Simulation summary

δ-CsPbI3; r²SCAN+rVV10; shear modulus G 8 GPa; Young's modulus 20 GPa